{"compound": "PbHg₂ZnTe₄", "space_group": "I4̄, no. 82", "method": "PBEsol", "unit cell volume (16 atoms) [Å³]": 568.0}
{"compound": "Y₈Co₅", "space_group": "P2₁/c, no. 14", "method": "r2SCAN", "unit cell volume [Å³]": 1242, "number of formula units Z": 4, "volume per atom [Å³]": 23.88}
{"compound": "Ba₂CeZrO₆", "space_group": "P4/mmm, no. 123", "method": "SevenNet-0 (machine-learned potential)", "unit cell volume (10 atoms) [Å³]": 166.4}
{"compound": "hafnia", "space_group": "I4₁/amd, no. 141", "method": "PBEsol", "unit cell volume (Z = 4) [Å³]": 356.6, "volume per atom [Å³]": 29.72}
{"compound": "Sr₂PtAuZn₁₂", "space_group": "I4/mmm, no. 139", "method": "r2SCAN+SOC", "unit cell volume [Å³]": 611.9, "number of formula units Z": 2}
{"compound": "Ca₁₃Pb₂Ti₁₅Tc₂O₄₈", "space_group": "P1, no. 1", "method": "r2SCAN", "unit cell volume [Å³]": 908.0, "number of formula units Z": 1}
{"compound": "Mg₂Co₃Si", "space_group": "R3̄m, no. 166", "method": "r2SCAN", "unit cell volume (hexagonal axes, 18 atoms) [Å³]": 238.3}
{"compound": "rutile NbO2", "space_group": "P42/mnm", "method": "r2SCAN", "unit cell volume [Å³]": 70.63, "number of atoms in the cell": 6}
{"compound": "L12 Pt₃Ni", "space_group": "Pm3̄m, no. 221", "method": "PET-OMat-S (machine-learned potential)", "remark": "not the ground state", "unit cell volume [Å³]": 58.08, "number of formula units Z": 1}
{"compound": "MgSc₄Zr", "space_group": "P4/mmm, no. 123", "method": "PET-MAD-S 1.6 (machine-learned potential)", "unit cell volume [Å³]": 146.6, "number of formula units Z": 1, "volume per atom [Å³]": 24.43}
{"compound": "Sr₂CaCl₆", "space_group": "I4/mmm, no. 139", "method": "PET-MAD-S 1.6 (machine-learned potential)", "unit cell volume (18 atoms) [Å³]": 523.4}
{"compound": "Nb₆CoRh", "space_group": "Pm3̄, no. 200", "method": "PBEsol", "unit cell volume (Z = 1) [Å³]": 129.8}
{"compound": "Ba3Sr3Zn2In", "space_group": "P-62m", "method": "r2SCAN", "unit cell volume [Å³]": 369.7, "number of atoms in the cell": 9}
{"compound": "Ca₆Ge₂O", "space_group": "Fm3̄m, no. 225", "method": "SG4", "unit cell volume [Å³]": 864.7, "number of atoms in the cell": 36, "volume per atom [Å³]": 24.02}
{"compound": "aluminum antimonate", "space_group": "P4̄2₁m, no. 113", "method": "r2SCAN+D4", "unit cell volume [Å³]": 121.8, "number of atoms in the cell": 12}
{"compound": "TaNbO₅", "space_group": "Pmn2₁, no. 31", "method": "SevenNet-0 (machine-learned potential)", "unit cell volume (Z = 2) [Å³]": 201.8}
{"compound": "MgHg₂ZnSe₄", "space_group": "Ama2, no. 40", "method": "MACE-MPA-0 (machine-learned potential)", "unit cell volume (32 atoms) [Å³]": 897.9}
{"compound": "PZT 60/40", "space_group": "Cmm2, no. 35", "method": "r2SCAN", "unit cell volume (50 atoms) [Å³]": 697.5, "volume per atom [Å³]": 13.95}
{"compound": "MgHg3Se3Te", "space_group": "Amm2", "method": "MACE-MPA-0+D3(BJ) (machine-learned potential)", "unit cell volume [Å³]": 484.3, "number of atoms in the cell": 16, "volume per atom [Å³]": 30.27}
{"compound": "NiIr₇", "space_group": "Fm3̄m, no. 225", "method": "r2SCAN", "unit cell volume (Z = 4) [Å³]": 445.1, "volume per atom [Å³]": 13.91}
{"compound": "Zn4SSe3", "space_group": "P3m1", "method": "r2SCAN+D3(BJ)", "unit cell volume [Å³]": 172.7, "number of formula units Z": 1}
{"compound": "LiTi₃N", "space_group": "Pm3̄m, no. 221", "method": "PBE", "unit cell volume (5 atoms) [Å³]": 70.80, "volume per atom [Å³]": 14.16}
{"compound": "NaAuF2", "space_group": "P21/m", "method": "PET-MAD-S 1.6 (machine-learned potential)", "remark": "doubtful", "unit cell volume [Å³]": 110.5, "number of atoms in the cell": 8}
{"compound": "Al₃NbO₄(PO₄)₂", "space_group": "P3₁, no. 144", "method": "r2SCAN", "unit cell volume (54 atoms) [Å³]": 780.3}